Within r2SCAN, WPtAg [R-3m] is found to have a net moment per formula unit of 0.00 μB.
Within r2SCAN, rhombohedral Co3In4 [R-3m] is found to have a total magnetic moment of 0.00 μB/formula unit.
ZnMn2O4 [I41/amd] was studied in r2SCAN (remark: in its own antiferromagnetic order), where its magnetic moment equals 0.00 μB per formula unit.
Within r2SCAN, orthorhombic V12WAl3 [Pmmm] is found to have a magnetic moment per formula unit of 0.00 μB.